## Ca<sub>10</sub>(PO<sub>4</sub>)<sub>6</sub>S [P-3]
r²SCAN+SOC results
spin splitting of the valence band: 0.00 meV
valence-band spin-splitting coefficient α: 0.00 eV Å
magnitude of the conduction-band spin splitting: 0.00 meV
conduction-band spin-splitting coefficient α: 0.00 eV Å

## NaLaCdBr<sub>6</sub> [P-31c]
r²SCAN+SOC results
spin splitting of the valence band: 0.00 meV
valence-band spin-splitting coefficient α: 0.00 eV Å
magnitude of the conduction-band spin splitting: 0.00 meV
conduction-band spin-splitting coefficient α: 0.00 eV Å

## Li<sub>6</sub>RuH<sub>8</sub> [Fm-3m]
r²SCAN+SOC results
spin splitting of the valence band: 0.00 meV
valence-band spin-splitting coefficient α: 0.00 eV Å
magnitude of the conduction-band spin splitting: 0.00 meV
conduction-band spin-splitting coefficient α: 0.00 eV Å

## C16H12F3NO3 [P-1]
r²SCAN+SOC results
spin splitting of the valence band: 0.00 meV
valence-band spin-splitting coefficient α: 0.00 eV Å
magnitude of the conduction-band spin splitting: 0.00 meV
conduction-band spin-splitting coefficient α: 0.00 eV Å